crystal & symmetry & case & theory & remark & result \\
\hline
Sr6TeSe5 & C2/m & electrons & HSE06+SOC & - & absolute Seebeck coefficient S(T = 900 K) at doping level N = 1e+18 cm⁻³ -625 μV/K; absolute Seebeck coefficient S(T = 900 K) at doping level N = 1e+19 cm⁻³ -428 μV/K; absolute Seebeck coefficient S(T = 900 K) at doping level N = 1e+20 cm⁻³ -234 μV/K; absolute Seebeck coefficient S(T = 900 K) at doping level N = 1e+21 cm⁻³ -77 μV/K \\
AuGaO2 & R-3m & electrons & r²SCAN+SOC & The undoped crystal's own electrons and holes change the coefficient by 10 μV/K or more up to 10¹⁸ per cm³ at 300 K, up to 10¹⁹ at 600 K and up to 10²⁰ at 900 K, and the second set's often at heavier doping and lower temperature too. Those values, of which some even have their sign reversed, hang on the gap, and on giving electrons and holes the same relaxation time. r2SCAN usually makes a gap too narrow. HSE06 gives these bands a gap of 0.94 eV & absolute Seebeck coefficient S(T = 900 K) at doping level N = 1e+18 cm⁻³ 43 μV/K; absolute Seebeck coefficient S(T = 900 K) at doping level N = 1e+19 cm⁻³ 14 μV/K; absolute Seebeck coefficient S(T = 900 K) at doping level N = 1e+20 cm⁻³ -116 μV/K \\